crystal, symmetry, theory, remark, result
cobalt zinc oxide CoZnO2, "P3m1, #156", PET-OMat-S (machine-learned potential), not the ground state, unit-cell volume (4 atoms) 49.44 Å³; volume per atom 12.36 Å³
VFeCoSn intermetallic, "F-43m, #216", r2SCAN-L, -, cell volume V (Z = 4) 214.9 Å³
CaZn3Al2, P6/mmm, r²SCAN, -, cell volume (Z = 3) 322.4 Å³; volume per atom 17.91 Å³
B2 AuY, Pm-3m, LDA, -, volume of the conventional unit cell 43.29 Å³; number of atoms in the cell 2